Computed values

tetragonal Ga3Ir4Mg in No. 123 / r²SCAN / D(E_F) with spin-orbit interaction: 0.14 per eV per atom
tetragonal AlNi7Sb2As2 in No. 139 / r²SCAN / D(E_F) with spin-orbit interaction: 0.33 per eV per atom
monoclinic AuCa3Sb in No. 11 / r2SCAN+rVV10 / D(E_F) with spin-orbit interaction: 0.37 per eV per atom
hexagonal SnAlTi4C2 in No. 187 / r²SCAN / D(E_F) with spin-orbit interaction: 0.36 per eV per atom
orthorhombic Sn4InSr in No. 71 / r²SCAN / D(E_F) with spin-orbit interaction: 0.38 per eV per atom
tetragonal Ir6RhCo in No. 123 / r²SCAN / D(E_F) with spin-orbit interaction: 0.83 per eV per atom / cohesive energy including spin-orbit coupling: 6.03 eV/atom
tetragonal BiMg8 in No. 139 / r²SCAN / D(E_F) with spin-orbit interaction: 0.39 per eV per atom
tetragonal ZrPoO in No. 129 / r2SCAN+rVV10 / D(E_F) with spin-orbit interaction: 0.16 per eV per atom
Pd5SnBi in P4/mmm / r²SCAN / D(E_F) with spin-orbit interaction: 0.42 per eV per atom
cubic MgAc2Yb in No. 225 / r²SCAN / D(E_F) with spin-orbit interaction: 1.18 per eV per atom
orthorhombic NpCe2N4 in No. 55 / r²SCAN / D(E_F) with spin-orbit interaction: 0.50 per eV per atom
Hf2SbTe2 in P21/m / r2SCAN+rVV10 / D(E_F) with spin-orbit interaction: 0.50 per eV per atom